DFT results

When ordered Hf0.5Ti0.5O2 (Pmn2_1) is calculated with DFT (PBEsol), the unit cell volume is 222.3 Å³ and the number of atoms in the cell is 12.
When PbO2 (I4_1/amd) is calculated with DFT-LDA, the unit cell volume is 181.4 Å³, the number of formula units Z is 4 and the volume per atom is 15.12 Å³.
We ran MACE-MPA-0 (machine-learned potential) on CdNi4Sb (C2/m) and found that its unit cell volume is 166.4 Å³ and its number of formula units Z is 2.
When ZnCdGe2O6 (R3) is calculated with DFT (PBE), the unit cell volume (hexagonal axes, 30 atoms) is 339.6 Å³.
We ran HSEsol on V2Ba2Te2O11 (P2_1/m) and found that its unit cell volume (Z = 2) is 537.5 Å³.
When CsCl-type FeV is calculated with OFR2, the unit cell volume (2 atoms) is 23.24 Å³ and the volume per atom is 11.62 Å³.
We ran r2SCAN+rVV10 on Ga2Nb3 (P4/mbm) and found that its unit cell volume is 166.4 Å³, its number of atoms in the cell is 10 and its volume per atom is 16.64 Å³.
When epsilon-NbN (P6_3/mmc) is calculated with r2SCAN meta-GGA, the unit cell volume is 86.96 Å³ and the number of atoms in the cell is 8.
When Ga2RuZr6 (P-62m) is calculated with r2SCAN meta-GGA, the unit cell volume (Z = 1) is 182.5 Å³.
We ran BEEF-vdW on SeS2 (C2) (remark: doubtful: it relaxed to a cell whose proportions differ from the given one's by over 8%) and found that its unit cell volume is 192.6 Å³ and its number of atoms in the cell is 6.
We ran PBEsol+D3(BJ) on In2CaO4 (P2_1/m) and found that its unit cell volume (Z = 2) is 195.2 Å³.
We ran GFN1-xTB (tight binding) on GeSi5 (Fmm2) and found that its unit cell volume is 1127 Å³, its number of atoms in the cell is 48 and its volume per atom is 23.49 Å³.
When stannite HgCu2GeTe4 is calculated with HSEsol, the unit cell volume is 444.2 Å³ and the number of formula units Z is 2.
We ran optB86b-vdW on GeS (P3m1) and found that its unit cell volume (Z = 1) is 46.56 Å³.
We ran r2SCAN meta-GGA on Pb4AuPd (I422) and found that its unit cell volume (Z = 2) is 299.8 Å³.
When Cs7Ca4(N3)15 (P-1) is calculated with r2SCAN meta-GGA, the unit cell volume is 1007 Å³ and the number of atoms in the cell is 56.
When InPtRhZr (I-4m2) is calculated with DFT (PBEsol), the unit cell volume is 135.4 Å³, the number of formula units Z is 2 and the volume per atom is 16.92 Å³.
We ran EAM (force field) on Al4CuAg3 (Pmmm) and found that its unit cell volume is 129.7 Å³ and its number of atoms in the cell is 8.
When RhY2H2 (I4/mmm) is calculated with r2SCAN meta-GGA, the unit cell volume is 150.0 Å³ and the number of formula units Z is 2.
We ran DFT (PBEsol) on AgMo (Cmmm) and found that its unit cell volume (4 atoms) is 63.08 Å³.
We ran DFT (PBEsol) on PdCoAs (Pnma) and found that its unit cell volume (12 atoms) is 158.3 Å³ and its volume per atom is 13.19 Å³.
When Pt2Ge (P63/mmc) is calculated with PET-OMat-S (machine-learned potential), the unit cell volume (6 atoms) is 96.05 Å³.
When Al3Er2Si2 (C2/m) is calculated with r2SCAN meta-GGA, the unit cell volume is 259.0 Å³ and the number of formula units Z is 2.
We ran r2SCAN+U+rVV10 on MoVO5 (P4/n) and found that its unit cell volume is 177.2 Å³ and its number of formula units Z is 2.